r²SCAN+U run on Mg2CoMnO4 [R3m, No. 160] finished: unit cell volume (hexagonal axes, 24 atoms) = 235.4 Å³, volume per atom = 9.810 Å³
r²SCAN+rVV10 run on NaAlO2 [Pna21, No. 33] finished: unit cell volume (Z = 4) = 194.6 Å³, volume per atom = 12.16 Å³